Computed values

| formula | space group | method | remark | result |
|---|---|---|---|---|
| Co1 Mg1 Mo1 | Imma | r2SCAN meta-GGA | - | volume of the conventional unit cell (12 atoms) 185.2 Å³ |
| 9R-SiC | R3m | HSE06 hybrid DFT | - | volume of the conventional unit cell (hexagonal axes, 18 atoms) 185.0 Å³; volume per atom 10.28 Å³ |
| Ag4 As3 Mg4 Sb1 | P-43m | PET-OMAD-S (machine-learned potential) | - | volume of the conventional unit cell (12 atoms) 246.7 Å³ |
| SnO | Pmn21 | DFT-LDA | doubtful: it relaxed to a cell whose proportions differ from the given one's by over 8% | volume of the conventional unit cell 68.17 Å³; number of atoms in the cell 4 |
| Ti3S3Se2Te | Cm | rVV10 | - | volume of the conventional unit cell (18 atoms) 398.5 Å³; volume per atom 22.14 Å³ |
| Ge1 O8 Si3 | C2 | GGA-PBEsol | - | volume of the conventional unit cell 352.7 Å³; number of formula units Z 2; volume per atom 14.70 Å³ |
| Cu1 Ni1 Si1 Sr1 | R3m | GGA-PBEsol | - | volume of the conventional unit cell (hexagonal axes) 222.1 Å³; number of formula units Z 3; volume per atom 18.51 Å³ |
| VMo2S4Te2 | P3m1 | r2SCAN+D3(BJ) | - | volume of the conventional unit cell (Z = 1) 185.5 Å³; volume per atom 20.61 Å³ |
| 2H-NbSe2 | - | vdW-DF-cx | - | volume of the conventional unit cell 134.4 Å³; number of formula units Z 2; volume per atom 22.40 Å³ |
| Cs1 S4 Tl2 V1 | Ama2 | GGA-PBE | - | volume of the conventional unit cell (32 atoms) 1003 Å³ |
| MgVBr6 | R-3 | GGA-PBEsol | - | volume of the conventional unit cell (hexagonal axes, 24 atoms) 607.4 Å³ |
| Cu1 Zn4 Zr5 | P4/mmm | r2SCAN meta-GGA | - | volume of the conventional unit cell (Z = 1) 181.3 Å³ |
| Ag1 Pt4 Sr1 | F-43m | PET-MAD-S 1.6 (machine-learned potential) | - | volume of the conventional unit cell 444.3 Å³; number of formula units Z 4; volume per atom 18.51 Å³ |
| O4 Sn1 Ti1 | I4_1md | DFT-LDA | - | volume of the conventional unit cell (Z = 4) 266.3 Å³; volume per atom 11.10 Å³ |
| Ga3AsSb2 | Cmc21 | GGA-PBEsol | - | volume of the conventional unit cell 634.8 Å³; number of atoms in the cell 24 |
| LiAlTi2N4 | P2/m | r2SCAN meta-GGA | - | volume of the conventional unit cell (8 atoms) 72.16 Å³; volume per atom 9.020 Å³ |